Computed values

When Ba₂CuZnCr₂F₁₄ (#15) is calculated with r²SCAN+U, the other spins edge below the valence band top is 1.45 eV and the other spins edge above the conduction band bottom is 2.50 eV.